Computed values

[r²SCAN+rVV10] Ca2InBi5 [Cmmm, No. 65]: energy above hull = 83 meV/atom, cohesive energy = 2.90 eV/atom, states at Fermi level = 0.56 per eV per atom, unenhanced Sommerfeld coefficient = 10.64 mJ/(mol K²), density = 8.75 g/cm³, formation energy with spin-orbit coupling = -0.437 eV/atom
[r²SCAN] Ba7Sn3O2 [Cmmm]: energy above hull = 88 meV/atom, cohesive energy = 3.88 eV/atom, states at Fermi level = 0.21 per eV per atom, unenhanced Sommerfeld coefficient = 5.9 mJ/(mol K²), density = 5.57 g/cm³, formation energy with spin-orbit coupling = -1.408 eV/atom
[r²SCAN] BaAu [Pnma, No. 62]: energy above hull = 0.0 meV/atom, cohesive energy = 3.52 eV/atom, states at Fermi level = 0.64 per eV per atom, unenhanced Sommerfeld coefficient = 3.00 mJ/(mol K²), density = 8.29 g/cm³, formation energy with spin-orbit coupling = -0.779 eV/atom
[r²SCAN] NiRuZnGe [F-43m, No. 216]: energy above hull = 89 meV/atom, cohesive energy = 4.25 eV/atom, states at Fermi level = 0.45 per eV per atom, unenhanced Sommerfeld coefficient = 4.28 mJ/(mol K²), density = 9.78 g/cm³
[r²SCAN] Cu8GaGe2 [Immm, No. 71]: energy above hull = 57 meV/atom, cohesive energy = 3.78 eV/atom, states at Fermi level = 0.27 per eV per atom, unenhanced Sommerfeld coefficient = 6.9 mJ/(mol K²), density = 8.49 g/cm³
[r²SCAN] Sc3NiPd [P21/m, No. 11]: energy above hull = 38 meV/atom, cohesive energy = 4.71 eV/atom, states at Fermi level = 0.90 per eV per atom, unenhanced Sommerfeld coefficient = 10.65 mJ/(mol K²), density = 5.24 g/cm³
[r²SCAN] NiPd2AuAl4 [R-3m]: energy above hull = 74 meV/atom, cohesive energy = 4.49 eV/atom, states at Fermi level = 0.27 per eV per atom, unenhanced Sommerfeld coefficient = 5.04 mJ/(mol K²), density = 8.50 g/cm³, formation energy with spin-orbit coupling = -0.670 eV/atom
[r²SCAN] CeCuSn [P63mc, No. 186]: energy above hull = 0.0 meV/atom, cohesive energy = 4.32 eV/atom, states at Fermi level = 0.05 per eV per atom, unenhanced Sommerfeld coefficient = 0.33 mJ/(mol K²), density = 7.53 g/cm³, formation energy with spin-orbit coupling = -0.605 eV/atom
[r²SCAN] BaCaCuGe3 [Fmmm]: energy above hull = 43 meV/atom, cohesive energy = 3.83 eV/atom, states at Fermi level = 0.19 per eV per atom, unenhanced Sommerfeld coefficient = 2.70 mJ/(mol K²), density = 5.23 g/cm³
[r²SCAN+U] Cu3MgFe4O12 [Im-3, No. 204]: energy above hull = 108 meV/atom, states at Fermi level = 0.19 per eV per atom, unenhanced Sommerfeld coefficient = 9.2 mJ/(mol K²), density = 5.37 g/cm³
[r²SCAN] Mg4IrPd2 [R-3m, No. 166]: energy above hull = 96 meV/atom, cohesive energy = 3.64 eV/atom, states at Fermi level = 0.32 per eV per atom, unenhanced Sommerfeld coefficient = 5.25 mJ/(mol K²), density = 6.87 g/cm³, formation energy with spin-orbit coupling = -0.465 eV/atom
[r²SCAN] Tb4HfAl15 [R-3m, No. 166] (remark: 4f levels left out): energy above hull = 38 meV/atom, states at Fermi level = 0.26 per eV per atom, unenhanced Sommerfeld coefficient = 12.4 mJ/(mol K²), density = 5.42 g/cm³, formation energy with spin-orbit coupling = -0.437 eV/atom
[r²SCAN] Sc5MgIn2 [Amm2, No. 38]: energy above hull = 29 meV/atom, cohesive energy = 3.67 eV/atom, states at Fermi level = 0.75 per eV per atom, unenhanced Sommerfeld coefficient = 14.16 mJ/(mol K²), density = 4.34 g/cm³
[r²SCAN] Ti3TaSn2 [P-3m1, No. 164]: energy above hull = 9 meV/atom, cohesive energy = 5.08 eV/atom, states at Fermi level = 0.57 per eV per atom, unenhanced Sommerfeld coefficient = 8.04 mJ/(mol K²), density = 8.55 g/cm³, formation energy with spin-orbit coupling = -0.322 eV/atom
[r²SCAN+rVV10] Ag2Te2S [C2/m, No. 12]: energy above hull = 72 meV/atom, cohesive energy = 2.88 eV/atom, states at Fermi level = 0.38 per eV per atom, unenhanced Sommerfeld coefficient = 4.50 mJ/(mol K²), density = 6.25 g/cm³, formation energy with spin-orbit coupling = 0.008 eV/atom
[r²SCAN] VCo4Ge2 [R-3m, No. 166]: energy above hull = 143 meV/atom, cohesive energy = 4.52 eV/atom, states at Fermi level = 0.50 per eV per atom, unenhanced Sommerfeld coefficient = 8.19 mJ/(mol K²), density = 8.21 g/cm³
[r²SCAN] HfTiP2 [P-6m2]: energy above hull = 8 meV/atom, cohesive energy = 5.82 eV/atom, states at Fermi level = 0.34 per eV per atom, unenhanced Sommerfeld coefficient = 3.24 mJ/(mol K²), density = 7.15 g/cm³, formation energy with spin-orbit coupling = -1.367 eV/atom
[r²SCAN] Ni8As [I4/mmm]: energy above hull = 46 meV/atom, cohesive energy = 4.49 eV/atom, states at Fermi level = 0.89 per eV per atom, unenhanced Sommerfeld coefficient = 18.81 mJ/(mol K²), density = 9.29 g/cm³
[r²SCAN] La2MgNi2Al3 [Cm, No. 8]: energy above hull = 46 meV/atom, cohesive energy = 4.19 eV/atom, states at Fermi level = 0.77 per eV per atom, unenhanced Sommerfeld coefficient = 14.56 mJ/(mol K²), density = 5.12 g/cm³
[r²SCAN+rVV10] PdSe2 [R-3m]: energy above hull = 38 meV/atom, cohesive energy = 3.57 eV/atom, states at Fermi level = 0.21 per eV per atom, unenhanced Sommerfeld coefficient = 1.53 mJ/(mol K²), density = 6.67 g/cm³ [expt.: PdSe2 (distorted pyrite-type orthorhombic, Pbca): density = 6.77 g/cm³]
[r²SCAN] Ni2TiGa [P63/mmc]: energy above hull = 81 meV/atom, cohesive energy = 4.68 eV/atom, states at Fermi level = 0.28 per eV per atom, unenhanced Sommerfeld coefficient = 2.64 mJ/(mol K²), density = 7.51 g/cm³
[r²SCAN] SrRhZnGa [R3m, No. 160]: energy above hull = 61 meV/atom, cohesive energy = 3.41 eV/atom, states at Fermi level = 0.45 per eV per atom, unenhanced Sommerfeld coefficient = 4.24 mJ/(mol K²), density = 6.08 g/cm³
[r²SCAN] W2CoB2 [Immm, No. 71]: energy above hull = 0.0 meV/atom, cohesive energy = 7.03 eV/atom, states at Fermi level = 0.47 per eV per atom, unenhanced Sommerfeld coefficient = 5.55 mJ/(mol K²), density = 14.65 g/cm³, formation energy with spin-orbit coupling = -0.410 eV/atom
[r²SCAN] Rh3Bi2Te2 [P21/c]: energy above hull = 64 meV/atom, cohesive energy = 3.93 eV/atom, states at Fermi level = 0.76 per eV per atom, unenhanced Sommerfeld coefficient = 12.53 mJ/(mol K²), density = 10.23 g/cm³, formation energy with spin-orbit coupling = -0.264 eV/atom
[r²SCAN] SrCu3Si [P4/nmm, No. 129]: energy above hull = 57 meV/atom, cohesive energy = 3.83 eV/atom, states at Fermi level = 0.49 per eV per atom, unenhanced Sommerfeld coefficient = 5.80 mJ/(mol K²), density = 5.81 g/cm³
[r²SCAN] MoNi15Zn4 [P4/mmm, No. 123]: energy above hull = 13 meV/atom, cohesive energy = 4.17 eV/atom, states at Fermi level = 0.61 per eV per atom, unenhanced Sommerfeld coefficient = 28.8 mJ/(mol K²), density = 9.25 g/cm³
[r²SCAN] Zr3Rh2Ga4 [P-6, No. 174]: energy above hull = 0.0 meV/atom, cohesive energy = 5.19 eV/atom, states at Fermi level = 0.41 per eV per atom, unenhanced Sommerfeld coefficient = 8.82 mJ/(mol K²), density = 8.14 g/cm³
[r²SCAN+rVV10] RbRhPuS3 [P21/m, No. 11]: energy above hull = 120 meV/atom, cohesive energy = 4.64 eV/atom, states at Fermi level = 0.58 per eV per atom, unenhanced Sommerfeld coefficient = 8.22 mJ/(mol K²), density = 5.60 g/cm³, formation energy with spin-orbit coupling = -1.380 eV/atom
[r²SCAN] LaNi3Au2 [P6/mmm, No. 191]: energy above hull = 112 meV/atom, cohesive energy = 4.45 eV/atom, states at Fermi level = 0.72 per eV per atom, unenhanced Sommerfeld coefficient = 10.20 mJ/(mol K²), density = 11.62 g/cm³, formation energy with spin-orbit coupling = -0.352 eV/atom
[r²SCAN] Ti4CrAl3 [P4/mmm, No. 123]: energy above hull = 71 meV/atom, cohesive energy = 4.41 eV/atom, states at Fermi level = 0.62 per eV per atom, unenhanced Sommerfeld coefficient = 11.60 mJ/(mol K²), density = 4.32 g/cm³
[r²SCAN] Ta3Rh4Cu [Pmma, No. 51]: energy above hull = 51 meV/atom, cohesive energy = 6.65 eV/atom, states at Fermi level = 0.58 per eV per atom, unenhanced Sommerfeld coefficient = 10.96 mJ/(mol K²), density = 14.17 g/cm³, formation energy with spin-orbit coupling = -0.459 eV/atom
[r²SCAN] Co13Ni2 [P-1, No. 2]: energy above hull = 22 meV/atom, cohesive energy = 4.71 eV/atom, states at Fermi level = 0.89 per eV per atom, unenhanced Sommerfeld coefficient = 31.3 mJ/(mol K²), density = 8.93 g/cm³